Simulation summary

formula	symmetry	method	result
CdZn3Te4	P-43m	rev-vdW-DF2	volume of the unit cell (8 atoms) 249.6 Å³
Heusler MgNi2Sb	-	r2SCAN	unit-cell volume 228.2 Å³; number of formula units Z 4
Be4Ti3O8	C2/m	PBE	conventional cell volume 270.3 Å³; number of formula units Z 2
BiGaZrO5	Cc	r²SCAN+rVV10	unit cell volume 438.4 Å³; number of atoms in the cell 32
La3Ga5GeO14	P321	r2SCAN	unit cell volume 298.3 Å³; number of atoms in the cell 23
YZrSn4	F-43m	PBEsol	unit cell volume (24 atoms) 604.4 Å³; volume per atom 25.18 Å³
Ru3Al2Ge4	Cmcm	r2SCAN	unit cell volume (Z = 4) 543.6 Å³; volume per atom 15.10 Å³
Ti2AlGaO6	R3	PBEsol	unit cell volume (hexagonal axes) 295.3 Å³; number of atoms in the cell 30
double perovskite Cs2InBiCl6	-	r2SCAN	volume of the unit cell (40 atoms) 1451 Å³; volume per atom 36.26 Å³
MgBeI4	I-42m	r²SCAN+rVV10	conventional cell volume (Z = 2) 427.7 Å³; volume per atom 35.64 Å³
LiCrTe2	P-3m1	PBEsol	volume of the unit cell (4 atoms) 88.80 Å³
NiPd3Si8	Pm-3m	MS-B86bl	volume of the unit cell 183.3 Å³; number of formula units Z 1
Ca2TiO4	Pbam	r2SCAN	volume of the conventional unit cell (14 atoms) 169.3 Å³
PdFe	R-3m	MACE-MPA-0 (machine-learned potential)	volume of the conventional unit cell (hexagonal axes) 84.51 Å³; number of atoms in the cell 6
SrBi2Ta2O9	I4/mmm	r2SCAN	volume of the unit cell (Z = 2) 376.3 Å³
CsSb	P2_1/c	r²SCAN+rVV10	volume of the unit cell (Z = 8) 734.9 Å³